Computed values

* triclinic SeF [P1]: DFT-HSE06 calculated direct band gap 2.45 eV, calculated band gap including spin-orbit coupling 2.33 eV, calculated minimum direct band gap with spin-orbit coupling 2.38 eV